Within r2SCAN meta-GGA, titanium niobium oxide (Cm, no. 8) (remark: signs depend on the cell's orientation) is found to have a second-order nonlinear coefficient d11 of -7.30 pm/V, a second-order nonlinear coefficient d13 of -0.59 pm/V, a second-order nonlinear coefficient d32 of -0.50 pm/V, a second-order nonlinear coefficient d12 of 0.33 pm/V, a second-order nonlinear coefficient d33 of -0.20 pm/V and a second-order nonlinear coefficient d31 of -0.10 pm/V.
Within r2SCAN meta-GGA, gamma-selenium dioxide (remark: signs depend on the cell's orientation) is found to have a second-order nonlinear coefficient d33 of 6.45 pm/V, a second-order nonlinear coefficient d31 of 6.05 pm/V and a second-order nonlinear coefficient d32 of 1.53 pm/V.
BaSr3Ti4O12 (I4mm, no. 107) was studied in r2SCAN meta-GGA (remark: signs depend on the cell's orientation), where its second-order nonlinear coefficient d33 equals 13.3 pm/V and its second-order nonlinear coefficient d31 equals 6.52 pm/V.
Be2Si2AsP3 (C2, no. 5) was studied in r2SCAN meta-GGA (remark: signs depend on the cell's orientation), where its second-order nonlinear coefficient d16 equals -17.0 pm/V, its second-order nonlinear coefficient d14 equals 14.8 pm/V, its second-order nonlinear coefficient d23 equals 14.7 pm/V and its second-order nonlinear coefficient d22 equals -0.79 pm/V.
Within r2SCAN meta-GGA, SrBiO2(NO3) (Cm) (remark: signs depend on the cell's orientation) is found to have a second-order nonlinear coefficient d11 of -3.87 pm/V, a second-order nonlinear coefficient d32 of -2.43 pm/V, a second-order nonlinear coefficient d12 of -2.40 pm/V, a second-order nonlinear coefficient d33 of -0.56 pm/V, a second-order nonlinear coefficient d31 of -0.32 pm/V and a second-order nonlinear coefficient d13 of 0.25 pm/V.
Within r2SCAN meta-GGA, Ag2Ga2Te3Se (C2, no. 5) (remark: signs depend on the cell's orientation) is found to have a second-order nonlinear coefficient d23 of 107 pm/V, a second-order nonlinear coefficient d16 of -92.2 pm/V, a second-order nonlinear coefficient d14 of 87.2 pm/V and a second-order nonlinear coefficient d22 of 19.0 pm/V.
Within r2SCAN meta-GGA, C5H9ErN2O8 (C2221) (remark: signs depend on the cell's orientation) is found to have a second-order nonlinear coefficient d14 of 0.30 pm/V.
half-Heusler FeTiTe was studied in r2SCAN meta-GGA (remark: signs depend on the cell's orientation), where its second-order nonlinear coefficient d14 equals -39.7 pm/V.
Within r2SCAN meta-GGA, KMgPO4·6H2O (Pmn2_1, no. 31) (remark: signs depend on the cell's orientation) is found to have a second-order nonlinear coefficient d33 of 0.85 pm/V, a second-order nonlinear coefficient d31 of -0.49 pm/V and a second-order nonlinear coefficient d32 of -0.48 pm/V.
ZnBeS2 (Pmc2_1, no. 26) was studied in r2SCAN meta-GGA (remark: signs depend on the cell's orientation), where its second-order nonlinear coefficient d33 equals 7.69 pm/V, its second-order nonlinear coefficient d32 equals -3.20 pm/V and its second-order nonlinear coefficient d31 equals -2.04 pm/V.
In2S3 (Imm2) was studied in r2SCAN meta-GGA (remark: signs depend on the cell's orientation), where its second-order nonlinear coefficient d31 equals -25.8 pm/V, its second-order nonlinear coefficient d32 equals 20.6 pm/V and its second-order nonlinear coefficient d33 equals -10.7 pm/V.
Cu2GaAlS4 (I-4, no. 82) was studied in r2SCAN meta-GGA (remark: signs depend on the cell's orientation), where its second-order nonlinear coefficient d31 equals -2.72 pm/V and its second-order nonlinear coefficient d14 equals 2.07 pm/V.
Within r2SCAN meta-GGA, La2Bi2Ti3O12 (Fmm2, no. 42) (remark: signs depend on the cell's orientation) is found to have a second-order nonlinear coefficient d33 of -3.09 pm/V, a second-order nonlinear coefficient d31 of -2.54 pm/V and a second-order nonlinear coefficient d32 of 0.76 pm/V.
Within r2SCAN meta-GGA, wurtzite cadmium telluride (remark: signs depend on the cell's orientation) is found to have a second-order nonlinear coefficient d33 of 70.7 pm/V and a second-order nonlinear coefficient d31 of -28.9 pm/V.
platinum disulfide (P6_3mc, no. 186) was studied in r2SCAN meta-GGA (remark: signs depend on the cell's orientation), where its second-order nonlinear coefficient d33 equals -68.9 pm/V and its second-order nonlinear coefficient d31 equals -43.5 pm/V.
CsLaP4O12 (P21) was studied in r2SCAN meta-GGA (remark: signs depend on the cell's orientation), where its second-order nonlinear coefficient d22 equals 0.38 pm/V, its second-order nonlinear coefficient d23 equals -0.16 pm/V, its second-order nonlinear coefficient d16 equals 0.09 pm/V and its second-order nonlinear coefficient d14 equals 0.03 pm/V.
Al4SiC4 (P63mc) was studied in r2SCAN meta-GGA (remark: signs depend on the cell's orientation), where its second-order nonlinear coefficient d33 equals -10.0 pm/V and its second-order nonlinear coefficient d31 equals -0.35 pm/V.
Cs4Sb2O5 (Cm, no. 8) was studied in r2SCAN meta-GGA (remark: signs depend on the cell's orientation), where its second-order nonlinear coefficient d33 equals -1.24 pm/V, its second-order nonlinear coefficient d32 equals -1.10 pm/V, its second-order nonlinear coefficient d13 equals -0.62 pm/V, its second-order nonlinear coefficient d31 equals 0.28 pm/V, its second-order nonlinear coefficient d11 equals -0.24 pm/V and its second-order nonlinear coefficient d12 equals 0.06 pm/V.
Within r2SCAN meta-GGA, BaMgTe2O7 (Ama2, no. 40) (remark: signs depend on the cell's orientation) is found to have a second-order nonlinear coefficient d33 of 7.16 pm/V, a second-order nonlinear coefficient d31 of -1.49 pm/V and a second-order nonlinear coefficient d32 of -1.29 pm/V.
Within r2SCAN meta-GGA, K4ZnBi2 (C222_1, no. 20) (remark: signs depend on the cell's orientation) is found to have a second-order nonlinear coefficient d14 of 11.5 pm/V.
magnesium gallium selenide (I-4, no. 82) was studied in r2SCAN meta-GGA (remark: signs depend on the cell's orientation), where its second-order nonlinear coefficient d14 equals 24.4 pm/V and its second-order nonlinear coefficient d31 equals -5.26 pm/V.